Compound & Symmetry & Case & experimental value & Theory & Remark & Result \\
\hline
amorphous Al$_{2}$O$_{3}$ covered by Pt$_{3}$Mn & - & - & - & r²SCAN with HSE06 band edges & a learned potential made the glass; doubtful & hole barrier 3.19 eV \\
BaGeMoO6 & P312 & - & - & r2SCAN meta-GGA & - & gap slope with pressure -3.9 meV/GPa; calculated gap slope with log volume 0.36 eV; calculated least direct gap slope with log volume 0.36 eV; hydrostatic bulk modulus 92.7 GPa \\
Sn$_{2}$SeCl$_{2}$ & R$\bar{3}$m, rhombohedral & - & - & r²SCAN+rVV10 & - & energy above hull 97 meV/atom; cohesive energy 3.28 eV/atom; density 4.52 g/cm³; formation energy with spin-orbit coupling -0.814 eV/atom \\
rhombohedral MoS$_{2}$ & - & - & density = 5.0098 g/cm³ (3R, single crystal); MoS2 (P63/mmc): cohesive energy = 5.18 eV per atom & r²SCAN+rVV10 & - & density 4.92 g/cm³; energy above competing phases -257 meV/atom; cohesive energy 5.02 eV/atom \\
I-Cu$_{2}$WS$_{4}$ & - & temp. 600 K & - & r²SCAN+rVV10 & - & median free path (heat carriers) 23 nm; median speed (heat carriers) 2.2 km/s; median lifetime (heat carriers) 9.4 ps \\
La$_{3}$Mo$_{4}$O$_{16}$F & P$\bar{1}$, triclinic & O$_{F}$ defect & - & HSE06 hybrid DFT & further charges may be stable & transition level above valence band (+1/-1) 1.98 eV; transition level below conduction band (+1/-1) 3.11 eV \\
NaBrF$_{2}$ & P6$_{3}$/mmc, hexagonal & - & - & BEEF-vdW & - & formation energy -1.83 eV per atom \\
Mg$_{2}$Rh$_{2}$O$_{5}$ & Cmcm, orthorhombic & - & - & r2SCAN meta-GGA & - & formation energy -1.74 eV per atom \\
IrGa$_{2}$ & Cmcm, orthorhombic & - & - & r2SCAN meta-GGA & - & mean Bader charge (Ir) -1.20 e; mean Bader charge (Ga) 0.60 e \\
Sc$_{2}$SeS$_{2}$ & Immm, orthorhombic & (011) face & - & r2SCAN meta-GGA & - & surface ionization energy 6.22 eV \\
BaTi2O3F4 & Fmm2 & - & - & r²SCANh & - & calculated least direct gap 4.79 eV; calculated band gap with spin-orbit coupling 4.59 eV; density 4.01 g/cm³; energy above competing phases 104 meV/atom \\
NbZnNO & P4/nmm, tetragonal & - & - & HSE06 hybrid DFT & - & formation energy -0.61 eV per atom \\
VNiSi$_{3}$ & P2/m, monoclinic & - & - & HSE06 hybrid DFT & doubtful: the cell isn't fully relaxed & density of states within about 0.2 eV of the Fermi level 0.264 states/eV per atom; spin polarisation near the Fermi level 20.25 %; largest spin moment on one atom 2.196 μB \\
β-Si$_{3}$N$_{4}$ & - & Si$_{N}$ defect, 2c site (1/3, 2/3, 0.25) & - & HSE06 hybrid DFT & further charges may be stable & transition level above valence band (+3/+1) 0.26 eV; transition level below conduction band (+3/+1) 5.50 eV; transition level above valence band (+1/0) 3.69 eV; transition level below conduction band (+1/0) 2.08 eV; transition level above valence band (0/-1) 4.17 eV; transition level below conduction band (0/-1) 1.60 eV \\
Nb2Ge & P-62m & - & Nb2Ge (phase not stated): band gap = 0 eV (a metal, no gap) & r²SCAN-L & - & calculated band gap 0.00 eV \\
AgRh$_{2}$Te$_{4}$ & Fd$\bar{3}$m, cubic & - & - & r²SCAN+rVV10 & - & calculated band gap with spin-orbit coupling 0.00 eV \\
Ag$_{5}$Au$_{4}$Zn$_{2}$ & P2/m, monoclinic & - & - & r2SCAN meta-GGA & - & states at the Fermi level 0.26 per eV per atom \\
tetragonal TaAs(101)/monoclinic B$_{4}$C(010) contact & - & - & - & r²SCAN+rVV10 with HSE06 band edges & this method failed a lab check: a barrier's change between two metals on one substrate & electron barrier 2.11 eV; hole barrier 1.68 eV \\
CuSnBiSe3 & P21/m & (001) surface, 8.8 Å film & - & DFT (PBEsol) & - & calculated band gap 0.62 eV \\
YRu$_{2}$Si$_{2}$ & I4/mmm, tetragonal & - & - & r2SCAN meta-GGA & - & unscreened plasma energy of free electrons 4.67 eV; least unscreened plasma energy over polarisations 4.21 eV; lowest plasmon 18.24 eV; sunlight absorbed by an opaque piece 48 %; daylight through a 10 nm film 30 %; width of hyperbolic range 0.00 eV \\
Pt2Al3 & P-3m1 & -1% uniaxial strain along [11-20] & - & r2SCAN meta-GGA & - & calculated band gap 0.00 eV \\
LiMgPaS4 & Imma & - & - & r2SCAN meta-GGA & - & energy above hull 15 meV/atom; cohesive energy 4.78 eV/atom; density 4.06 g/cm³; formation energy with spin-orbit coupling -1.717 eV/atom \\
K2UW2O10 & Pnma & - & - & r²SCAN shifted to the HSE06 gap & - & onset of direct absorption at 1 per μm 4.31 eV; calculated onset above band gap 0.29 eV; onset of direct absorption at 10 per μm 4.61 eV; direct absorption at 589 nm 0.00 per μm; efficiency of an ideal solar cell 0.5 μm thick by direct absorption 0.0 % \\
Ta3Se2S4 & P3m1 & - & - & r²SCAN+rVV10 & - & volume 21.1 Å³ per atom \\
La$_{4}$RhZn & F$\bar{4}$3m, cubic & - & - & r2SCAN meta-GGA & - & plasma frequency 1.46 eV; rms Fermi velocity 1.71 ×10⁵ m/s; resistivity times mean free path 43.0 ×10⁻¹⁶ Ω m² \\
Mn16FeCr7O32 & P-1 & - & - & HSE06 hybrid DFT & the magnetic order is undecided & magnetic moment 0.32 μB per atom \\
Mg30ZnMnO32 & P4/mmm & - & - & r²SCAN+U & - & hole mass (in the ab plane) 50 m_e; hole mass (along c) 1.2 m_e \\
Zr5ZnAl4 & P4/mmm & - & - & r2SCAN meta-GGA & - & states at the Fermi level 0.76 per eV per atom \\
ordered FrMg$_{0.5}$Zn$_{1.5}$F$_{6}$ & R$\bar{3}$m, rhombohedral & - & - & r2SCAN meta-GGA & - & mean Bader charge (Fr) 0.96 e; mean Bader charge (Mg) 1.80 e; mean Bader charge (Zn) 1.69 e; mean Bader charge (F) -0.73 e \\
In$_{0.0625}$Al$_{0.9375}$As/GaAs$_{0.875}$P$_{0.125}$ interface, coherently strained to (001)-oriented GaAs & - & - & - & HSE06 + SOC & - & electron barrier from the first layer into the second -0.051 eV; hole barrier from the first layer into the second -0.472 eV; calculated first layer's gap 1.923 eV; calculated second layer's gap 1.401 eV \\
MgCr$_{2}$HfS$_{6}$ & R3, rhombohedral & - & - & r2SCAN meta-GGA & - & field gradient Vzz (Mg) 0.30 ×10²¹ V/m²; field gradient's asymmetry (Mg) 0.00; quadrupole coupling size (Mg) 1.43 MHz; highest NQR line (Mg) 0.428 MHz; field gradient Vzz (Hf) 2.80 ×10²¹ V/m²; field gradient's asymmetry (Hf) 0.00 \\
Cr4AlB4 & Immm & - & - & r2SCAN meta-GGA & - & calculated band gap 0.00 eV \\